First-principles data

GGA-PBEsol predicts that intermetallic RuRh2Al3 [P-3m1, trigonal] has an αV/3 (300 K) of 7.852 ppm/K, a Grüneisen constant γ at 300 K of 1.824, an isobaric heat capacity Cp at T = 300 K of 134.58 J/(mol K) and an entropy at 298.15 K of 144.78 J/(mol K).